MgIn (R$\bar{3}$m, No. 166)
functional: r²SCAN
width of hyperbolic range: 0.00 eV
mean interband ε2 from 800 to 2500 nm: 38

NiAs-type nickel bismuthide (P6$_3$/mmc, No. 194)
functional: r²SCAN
width of hyperbolic range: 0.00 eV
mean interband ε2 from 800 to 2500 nm: 43

Y$_4$ScAl$_5$ (P4/mmm, No. 123)
functional: r²SCAN
width of hyperbolic range: 0.00 eV
mean interband ε2 from 800 to 2500 nm: 23

Cu4Zn8In (I4/mmm)
functional: r²SCAN
width of hyperbolic range: 0.00 eV
mean interband ε2 from 800 to 2500 nm: 88

TiPd3In (C2/m)
functional: r²SCAN
width of hyperbolic range: 0.00 eV
mean interband ε2 from 800 to 2500 nm: 43

La$_3$Pd$_4$Zn$_4$ (Immm, No. 71)
functional: r²SCAN
width of hyperbolic range: 0.00 eV
mean interband ε2 from 800 to 2500 nm: 46

Nb$_5$PdAu$_4$ (P4/mmm, No. 123)
functional: r²SCAN
width of hyperbolic range: 0.00 eV
mean interband ε2 from 800 to 2500 nm: 40

Ba$_2$Au$_4$Zn$_3$Bi (P$\bar{4}$m2, No. 115)
functional: r²SCAN
width of hyperbolic range: 0.00 eV
mean interband ε2 from 800 to 2500 nm: 45

Fe$_4$Rh (I4/m, No. 87)
functional: r²SCAN
width of hyperbolic range: 0.00 eV
mean interband ε2 from 800 to 2500 nm: 33

SrLa2Zn (P4/mmm)
functional: r²SCAN
width of hyperbolic range: 0.00 eV
mean interband ε2 from 800 to 2500 nm: 35

Pr$_4$C$_2$Cl$_5$ (Immm, No. 71)
functional: r²SCAN
width of hyperbolic range: 0.86 eV
mean interband ε2 from 800 to 2500 nm: 1.6

Mg$_6$GaBi (Amm2, No. 38)
functional: r²SCAN
width of hyperbolic range: 0.00 eV
mean interband ε2 from 800 to 2500 nm: 77

VW2Ru9 (P4/mmm)
functional: r²SCAN
width of hyperbolic range: 0.00 eV
mean interband ε2 from 800 to 2500 nm: 61

SrMg$_5$Al$_2$ (Immm, No. 71)
functional: r²SCAN
width of hyperbolic range: 0.00 eV
mean interband ε2 from 800 to 2500 nm: 28

Nd$_5$Co$_{21}$B$_4$ (P6/mmm, No. 191)
functional: r²SCAN
width of hyperbolic range: 0.00 eV
mean interband ε2 from 800 to 2500 nm: 51

CaNiSn (C2/m)
functional: r²SCAN
width of hyperbolic range: 0.00 eV
mean interband ε2 from 800 to 2500 nm: 29

Al$_3$C (R$\bar{3}$m, No. 166)
functional: r²SCAN
width of hyperbolic range: 0.00 eV
mean interband ε2 from 800 to 2500 nm: 21

Ca$_2$Pd$_3$As$_3$ (Immm, No. 71)
functional: r²SCAN
width of hyperbolic range: 0.00 eV
mean interband ε2 from 800 to 2500 nm: 24

CaAg$_{11}$Zn (C2/m, No. 12)
functional: r²SCAN
width of hyperbolic range: 0.00 eV
mean interband ε2 from 800 to 2500 nm: 38

Ca3Mg3In2Ga (P-62m)
functional: r²SCAN
width of hyperbolic range: 0.00 eV
mean interband ε2 from 800 to 2500 nm: 28

YAu$_3$Ga$_2$ (C2/m, No. 12)
functional: r²SCAN
width of hyperbolic range: 0.00 eV
mean interband ε2 from 800 to 2500 nm: 48

CaAg$_4$Ga$_2$ (R$\bar{3}$m, No. 166)
functional: r²SCAN
width of hyperbolic range: 0.00 eV
mean interband ε2 from 800 to 2500 nm: 48

Ca$_2$AgGa$_7$ (P4mm, No. 99)
functional: r²SCAN
width of hyperbolic range: 0.51 eV
mean interband ε2 from 800 to 2500 nm: 22

Nb8Zn (I4/mmm)
functional: r²SCAN
width of hyperbolic range: 0.00 eV
mean interband ε2 from 800 to 2500 nm: 64

Ba$_2$Pt$_6$InAl (R$\bar{3}$m, No. 166)
functional: r²SCAN
width of hyperbolic range: 0.00 eV
mean interband ε2 from 800 to 2500 nm: 34

In$_8$SnBi$_2$ (Immm, No. 71)
functional: r²SCAN
width of hyperbolic range: 0.00 eV
mean interband ε2 from 800 to 2500 nm: 90

Ca$_3$Pd$_8$Au (R3m, No. 160)
functional: r²SCAN
width of hyperbolic range: 0.00 eV
mean interband ε2 from 800 to 2500 nm: 42

Mg$_5$Au$_4$Zn$_2$ (C2/m, No. 12)
functional: r²SCAN
width of hyperbolic range: 0.00 eV
mean interband ε2 from 800 to 2500 nm: 49

Cu$_2$PtSi (Imm2, No. 44)
functional: r²SCAN
width of hyperbolic range: 0.00 eV
mean interband ε2 from 800 to 2500 nm: 29

TaNb$_6$Sb (Amm2, No. 38)
functional: r²SCAN
width of hyperbolic range: 0.00 eV
mean interband ε2 from 800 to 2500 nm: 59

Ti6TaIr5 (Cmmm)
functional: r²SCAN
width of hyperbolic range: 0.00 eV
mean interband ε2 from 800 to 2500 nm: 44

TaMo$_5$ (C2/m, No. 12)
functional: r²SCAN
width of hyperbolic range: 0.00 eV
mean interband ε2 from 800 to 2500 nm: 30